compound, space group, theory, result
hexagonal SnRaO3, "P6_3/mmc, no. 194", r2SCAN+rVV10, volume of the unit cell 595.6 Å³; number of formula units Z 8; volume per atom 14.89 Å³
C15 Mo2Hf, -, HISS, volume of the unit cell (Z = 8) 425.7 Å³
rhombohedral Mo2CF2, "R-3m, no. 166", r2SCAN+rVV10, volume of the unit cell (hexagonal axes) 172.8 Å³; number of atoms in the cell 15; volume per atom 11.52 Å³
monoclinic VNb2TaO10, "Pm, no. 6", r2SCAN, volume of the unit cell 188.7 Å³; number of atoms in the cell 14
cubic perovskite calcium titanate, -, revPBE, volume of the unit cell (Z = 1) 59.49 Å³; volume per atom 11.90 Å³
KCuH3, Pm-3m, r2SCAN, volume of the unit cell (5 atoms) 50.15 Å³
tetragonal AlMg2AgS4, "I-4, no. 82", r2SCAN, volume of the unit cell (16 atoms) 351.4 Å³; volume per atom 21.96 Å³
orthorhombic Cu4Ru2Si, "Cmc2_1, no. 36", r2SCAN, volume of the unit cell 1700 Å³; number of formula units Z 20
hexagonal InErO3, -, r2SCAN+rVV10, volume of the unit cell 408.0 Å³; number of formula units Z 6
zinc-blende aluminum arsenide, -, PET-OMat-S (machine-learned potential), volume of the unit cell (Z = 4) 188.4 Å³
zinc-blende Si0.5Ge0.5, "F-43m, no. 216", LDA, volume of the unit cell (8 atoms) 166.1 Å³
rhombohedral Al3In4N2As5, "R3m, no. 160", r2SCAN, volume of the unit cell (hexagonal axes) 926.5 Å³; number of atoms in the cell 42